| crystal | symmetry | theory | result |
|---|---|---|---|
| PbSn2O6 | P21/c | r2SCAN | conventional cell volume (18 atoms) 225.5 Å³; volume per atom 12.53 Å³ |
| BiK2Cs4As | P-6m2 | r²SCAN+rVV10 | cell volume V 378.2 Å³; number of formula units Z 1 |